{"formula": "monoclinic TlCa2Cl5", "sg": "P21/c", "xc": "r2SCAN+U, scaled to measurement", "Mn²⁺ emission energy (r2SCAN+U) [eV]": 2.06}
{"formula": "Ca3Al3TaSi2O14", "sg": "P321", "xc": "r2SCAN+U, scaled to measurement", "Mn²⁺ emission energy (r2SCAN+U) [eV]": 2.02}
{"formula": "cubic perovskite CsCaF3", "sg": "Pm-3m", "xc": "r2SCAN+U, scaled to measurement", "Mn²⁺ emission energy (r2SCAN+U) [eV]": 2.23}